Calculated properties

Ga2ZnGeN4 (space group Pm, no. 6) | DFT-r2SCAN | formation energy: -0.45 eV per atom
ferroelectric orthorhombic HfO2 | DFT-r2SCAN | formation energy: -3.91 eV per atom; vs experimental value: HfO2 (phase not stated): formation enthalpy -273.6 kcal/mol (298.15 K, combustion calorimetry)
CdCaCsI5 (space group C2/c, no. 15) | r²SCAN+rVV10 | formation energy: -1.38 eV per atom
SnY2N (space group R-3m, no. 166) | mBEEF (remark: doubtful: it includes the strain energy of another functional's geometry) | formation energy: -1.29 eV per atom
Sn2Mg3La2 (space group C2/m, no. 12) | DFT-r2SCAN | formation energy: -0.53 eV per atom
PdSCl4 (space group C2/c, no. 15) | r²SCAN+rVV10 | formation energy: -0.38 eV per atom
La2Hf2O5Se2 (space group I4/mmm) | DFT-r2SCAN | formation energy: -3.37 eV per atom
Cu3Ta (space group P4/mmm, no. 123) | DFT-r2SCAN | formation energy: 0.37 eV per atom
Fe5CrP6O24 (space group R3, no. 146) | r²SCAN+U | formation energy: -2.20 eV per atom
LiNa2AsSe4 (space group I-4, no. 82) | DFT-r2SCAN | formation energy: -0.83 eV per atom
VTi3C2 (space group R-3m, no. 166) | DFT-PBEsol | formation energy: -0.65 eV per atom
NiLaP2 (space group I-4m2, no. 119) | DFT-r2SCAN | formation energy: -1.11 eV per atom